Computed values

We ran DFT (PBEsol) on Cd4Mn6TeS3Se6 (Pm, #6) (spins alternating (010) planes) and found that its computed minimum direct band gap is 0.587 eV.
When an oxygen vacancy defect in magnesium oxide (MgO) (Fm-3m, #225) is calculated with HSE06 hybrid DFT (remark: further charges may be stable), the 300 K emission peak width (FWHM) for capture of a VBM hole by the 0 charge state is 0.73 eV.
When LaCrCl3F3 (Fmm2, #42) is calculated with r2SCAN+rVV10 (remark: doubtful: the cell and its end members may not have kept one structure), the ΔH_mix relative to LaCrF6 (Fm-3m) and LaCrCl6 (Fm-3m) is -8.180 meV per atom.
When CaNi5P2 (calcium nickel phosphide) (Immm, #71) is calculated with r2SCAN meta-GGA, the principal component of the electric field gradient at the calcium site is 0.76 ×10²¹ V/m², the EFG asymmetry parameter η at the Ca site is 0.46, the Ca quadrupolar coupling constant CQ (absolute value) is 0.751 MHz, the highest Ca NQR frequency is 0.157 MHz, the principal component of the electric field gradient at the phosphorus site is 2.76 ×10²¹ V/m² and the EFG asymmetry parameter η at the P site is 0.42.
When a hafnium dopant on a lanthanum site in lanthanum zirconate (La2Zr2O7) (Fd-3m, #227) is calculated with r2SCAN with HSE06 band edges (remark: further charges may be stable), the ε(+/-) − Ev is 4.40 eV, the Ec − ε(+/-) is 1.20 eV, the ε(-/3-) − Ev is 4.62 eV and the Ec − ε(-/3-) is 0.98 eV.
When TiNbSe4 (titanium niobium selenide) (C2/m, #12) is calculated with r2SCAN+rVV10, the Ti-3d N(EF) per eV per Ti atom is 0.74, the Nb-4d N(EF) per eV per Nb atom is 1.04 and the Se-4p N(EF) per eV per Se atom is 0.16.
We ran r2SCAN meta-GGA on Zn4InGaO7 (zinc indium gallium oxide) (P6_3/mmc, #194) (+2.4% biaxial strain in the (0001) plane, other dimensions held) and found that its lowest optical phonon frequency at Γ (imaginary shown as negative) is 27.19 cm⁻¹, its average high-frequency dielectric constant is 4.262 and its long-wavelength index of refraction (isotropic average) is 2.064.
We ran r2SCAN meta-GGA on Fe13Si3 (Pm-3m) and found that its density is 7.42 g/cm3, its E_hull (compound itself excluded from the hull) is 12 meV per atom, its E_coh is 4.82 eV per atom and its D(EF) is 0.71 per eV per atom.